Computed values

Formula, Space group, Case, Method, Remark, Result
ThNiSn, F-43m, at 600 K, r²SCAN, -, lattice thermal conductivity 3.1 W/(m K); isotopically pure lattice thermal conductivity 3.2 W/(m K); lattice thermal conductivity in 100 nm grains 2.6 W/(m K); lattice thermal diffusivity 1.8 mm²/s; isochoric heat capacity 1.75 MJ/(m³ K); heat capacity weighted anharmonic linewidth percent of frequency 2.9
FeO6SbSn, #102, temperature: 600 K, r²SCAN+U, -, lattice thermal conductivity 11 W/(m K); isotopically pure lattice thermal conductivity 11 W/(m K); lattice thermal conductivity in 100 nm grains 7.3 W/(m K); lattice thermal diffusivity 3.2 mm²/s; isochoric heat capacity 3.32 MJ/(m³ K); heat capacity weighted anharmonic linewidth percent of frequency 2.4
farringtonite magnesium phosphate, #14, temperature: 600 K, r²SCAN, -, lattice thermal conductivity 3.8 W/(m K); isotopically pure lattice thermal conductivity 3.8 W/(m K); lattice thermal conductivity in 100 nm grains 3.2 W/(m K); lattice thermal diffusivity 1.3 mm²/s; isochoric heat capacity 2.93 MJ/(m³ K); heat capacity weighted anharmonic linewidth percent of frequency 3.3
strontium metatantalate, #123, temperature: 600 K, r²SCAN, -, lattice thermal conductivity 4.3 W/(m K); isotopically pure lattice thermal conductivity 4.3 W/(m K); lattice thermal conductivity in 100 nm grains 3.9 W/(m K); lattice thermal diffusivity 1.5 mm²/s; isochoric heat capacity 2.81 MJ/(m³ K); heat capacity weighted anharmonic linewidth percent of frequency 6.6
Ca5ClCr3O12, #173, temperature: 300 K, r²SCAN+U, -, lattice thermal conductivity 1.4 W/(m K); isotopically pure lattice thermal conductivity 1.4 W/(m K); lattice thermal conductivity in 100 nm grains 1.3 W/(m K); lattice thermal diffusivity 0.62 mm²/s; isochoric heat capacity 2.26 MJ/(m³ K); heat capacity weighted anharmonic linewidth percent of frequency 4.7
Bi4O11Ta2, #2, temperature: 300 K, r²SCAN, -, lattice thermal conductivity 1.5 W/(m K); isotopically pure lattice thermal conductivity 1.5 W/(m K); lattice thermal conductivity in 100 nm grains 1.4 W/(m K); lattice thermal diffusivity 0.66 mm²/s; isochoric heat capacity 2.34 MJ/(m³ K); heat capacity weighted anharmonic linewidth percent of frequency 6.1
orthorhombic CuO2Sr, -, temperature: 300 K, r²SCAN, -, lattice thermal conductivity (a) 5.0 W/(m K); lattice thermal conductivity (b) 6.5 W/(m K); lattice thermal conductivity (c) 11 W/(m K)
NiO3Pt, #148, temperature: 600 K, r²SCAN+U, -, lattice thermal conductivity (a) 13 W/(m K); lattice thermal conductivity (b) 13 W/(m K); lattice thermal conductivity (c) 8.5 W/(m K)
CaTi(BO3)2, R-3, at 300 K, r²SCAN, -, lattice thermal conductivity (a) 10 W/(m K); lattice thermal conductivity (b) 10 W/(m K); lattice thermal conductivity (c) 6.2 W/(m K)
HoS3Sc, #62, temperature: 300 K, r²SCAN, -, lattice thermal conductivity (a) 2.1 W/(m K); lattice thermal conductivity (b) 2.1 W/(m K); lattice thermal conductivity (c) 1.8 W/(m K)
AgCo5S8, #216, temperature: 300 K, r²SCAN, "metallic, and in good metals electrons carry most of the heat; the lattice part leaves out scattering by electrons, so may be too high", lattice thermal conductivity 15 W/(m K); isotopically pure lattice thermal conductivity 15 W/(m K); lattice thermal conductivity in 100 nm grains 5.7 W/(m K); lattice thermal diffusivity 6.3 mm²/s; isochoric heat capacity 2.29 MJ/(m³ K); heat capacity weighted anharmonic linewidth percent of frequency 0.55
ClErO3Se, #62, temperature: 600 K, r²SCAN, -, lattice thermal conductivity 1.2 W/(m K); isotopically pure lattice thermal conductivity 1.2 W/(m K); lattice thermal conductivity in 100 nm grains 1.1 W/(m K); lattice thermal diffusivity 0.57 mm²/s; isochoric heat capacity 2.14 MJ/(m³ K); heat capacity weighted anharmonic linewidth percent of frequency 6.6